Computed values

1. rhombohedral K2Pd3As (#166): r2SCAN meta-GGA reflectivity at 450 nm 42 %, reflectivity at 550 nm 41 %, reflectivity at 633 nm 39 %, reflectivity at 650 nm 40 %
2. tetragonal ScMo2Al (#99): r2SCAN meta-GGA reflectivity at 450 nm 54 %, reflectivity at 550 nm 60 %, reflectivity at 633 nm 59 %, reflectivity at 650 nm 59 %
3. monoclinic Mg2Pt4Cu3 (#12): r2SCAN meta-GGA reflectivity at 450 nm 59 %, reflectivity at 550 nm 63 %, reflectivity at 633 nm 64 %, reflectivity at 650 nm 65 %
4. rhombohedral La4Ir2Te (#166): r²SCAN+rVV10 reflectivity at 450 nm 40 %, reflectivity at 550 nm 30 %, reflectivity at 633 nm 34 %, reflectivity at 650 nm 37 %
5. tetragonal BaRhSn3 (#107): r2SCAN meta-GGA reflectivity at 450 nm 49 %, reflectivity at 550 nm 47 %, reflectivity at 633 nm 49 %, reflectivity at 650 nm 50 %
6. tetragonal Zr6CoRh (#139): r2SCAN meta-GGA reflectivity at 450 nm 53 %, reflectivity at 550 nm 58 %, reflectivity at 633 nm 62 %, reflectivity at 650 nm 62 %
7. tetragonal Ti4VCo5 (#123): r2SCAN meta-GGA reflectivity at 450 nm 55 %, reflectivity at 550 nm 50 %, reflectivity at 633 nm 49 %, reflectivity at 650 nm 49 %
8. monoclinic SrMgAl (#12): r2SCAN meta-GGA reflectivity at 450 nm 61 %, reflectivity at 550 nm 59 %, reflectivity at 633 nm 61 %, reflectivity at 650 nm 62 %
9. orthorhombic CaZr2S4 (#63): r2SCAN meta-GGA reflectivity at 450 nm 21 %, reflectivity at 550 nm 24 %, reflectivity at 633 nm 26 %, reflectivity at 650 nm 26 %
10. tetragonal ordered Mg1.5Zn0.5Ag (#123): r2SCAN meta-GGA reflectivity at 450 nm 85 %, reflectivity at 550 nm 84 %, reflectivity at 633 nm 83 %, reflectivity at 650 nm 83 %
11. trigonal V4Sn2CN (#164): r2SCAN meta-GGA reflectivity at 450 nm 45 %, reflectivity at 550 nm 47 %, reflectivity at 633 nm 50 %, reflectivity at 650 nm 50 %